crystal	space group	method	total magnetic moment per formula unit [Bohr magnetons]
Au$_3$AsTe$_4$	Pmn2$_1$, #31	r²SCAN+rVV10	0.00